Simulation summary

DFT (r2SCAN) run on NiRh3Sc4 (space group P4/mmm, #123) finished: energy above the ground-state hull = 7 meV per atom, atomisation energy per atom = 5.55 eV per atom, D(EF) = 0.48 per eV per atom, band value of the electronic specific heat coefficient = 9.12 mJ/(mol K²), mass density = 6.96 g/cc
DFT (r2SCAN) run on KNiS4U (space group P2_1/m, #11) finished: energy above the ground-state hull = 82 meV per atom, atomisation energy per atom = 4.49 eV per atom, D(EF) = 0.20 per eV per atom, band value of the electronic specific heat coefficient = 3.29 mJ/(mol K²), mass density = 4.82 g/cc, E_form (SOC) = -1.241 eV per atom
DFT (r2SCAN) run on Rh2RuV (space group P4/mmm, #123) finished: energy above the ground-state hull = 33 meV per atom, atomisation energy per atom = 5.78 eV per atom, D(EF) = 0.80 per eV per atom, band value of the electronic specific heat coefficient = 7.52 mJ/(mol K²), mass density = 11.07 g/cc
DFT (r2SCAN) run on Y3Ni4Zn7 (space group C2/m) finished: energy above the ground-state hull = 36 meV per atom, atomisation energy per atom = 3.33 eV per atom, D(EF) = 0.50 per eV per atom, band value of the electronic specific heat coefficient = 16.7 mJ/(mol K²), mass density = 7.07 g/cc